Computed values

- KVCl6 (space group F-43m): r2SCAN (remark: doubtful) reciprocal of the direction-averaged inverse hole effective mass 1.607 m0
- AgTl3H4 (space group No. 44): HSE06 (remark: doubtful) reciprocal of the direction-averaged inverse hole effective mass 0.371 m0
- Fr2AsOF5 (space group No. 107): MVS (remark: doubtful) reciprocal of the direction-averaged inverse hole effective mass 3.400 m0
- SnCdCl6 (space group No. 148): optB86b-vdW (remark: doubtful) reciprocal of the direction-averaged inverse hole effective mass 2.111 m0
- LuRb3Br5Cl (space group No. 1): PBEsol (remark: doubtful) reciprocal of the direction-averaged inverse hole effective mass 2.360 m0
- AgLa5Se8 (space group No. 82): mBJ reciprocal of the direction-averaged inverse hole effective mass 1.222 m0
- InSb2O4Br (space group No. 123): PBEsol reciprocal of the direction-averaged inverse hole effective mass 0.698 m0, polycrystalline shear modulus in the Voigt-Reuss-Hill approximation 41.32 GPa, VRH Young's modulus 106.2 GPa, c11 179.5 GPa, c12 118.7 GPa
- InCsO2 (space group No. 166): r²SCAN+D4 (remark: doubtful) reciprocal of the direction-averaged inverse hole effective mass 1.003 m0
- SnSrSe2 (space group No. 8): vdW-DF reciprocal of the direction-averaged inverse hole effective mass 0.157 m0
- Mg5NiO6 (space group C2/m): AM05 (remark: doubtful) reciprocal of the direction-averaged inverse hole effective mass 1.665 m0
- GaB3N4 (space group No. 44), pressure: 6 GPa: rev-vdW-DF2 (remark: doubtful) reciprocal of the direction-averaged inverse hole effective mass 0.764 m0
- BaSrZr2O6 (space group Imm2): r2SCAN (remark: doubtful) reciprocal of the direction-averaged inverse hole effective mass 2.374 m0